| formula | symmetry | case | theory | remark | result |
|---|---|---|---|---|---|
| Sr4MgFe2O6S2 | P-4m2 | - | DFT (r2SCAN) | - | nearest neighbours (Fe–O) 1.90 Å; nearest neighbours (Sr–O) 2.46 Å; nearest neighbours (Mg–S) 2.48 Å |
| SnS2 (tin disulfide) | R-3m | vacancy on the Sn sublattice, 6c site (0, 0, 0.44), most favorable growth conditions for this defect | r2SCAN+rVV10 with HSE06 band edges | - | formation energy with Fermi level at valence band top (charge +4) -1.50 eV; formation energy with Fermi level at valence band top (charge +1) 1.30 eV; formation energy with Fermi level at valence band top (charge 0) 2.24 eV; formation energy with Fermi level at valence band top (charge -1) 5.00 eV; formation energy with Fermi level at valence band top (charge -2) 6.66 eV; formation energy with Fermi level at valence band top (charge -3) 9.09 eV |
| C13H6S12 | P-1 | - | r2SCAN+rVV10 shifted to the HSE06 gap | - | computed onset above band gap 0.32 eV; onset of direct absorption at 10 per μm 2.91 eV; direct absorption at 589 nm 1.2 per μm; efficiency of an ideal solar cell 0.5 μm thick by direct absorption 16.1 % |
| Ga3AlN4 | Pm | interstitial N | r2SCAN with HSE06 band edges | further charges may be stable | zero phonon line (hole capture at charge 0) 2.05 eV; relaxation energy (hole capture at charge 0) 1.38 eV; mean phonon energy (hole capture at charge 0) 71 meV; lower bound on the Huang Rhys factor (hole capture at charge 0) 19.5; classical barrier to nonradiative capture (hole capture at charge 0) 0.08 eV |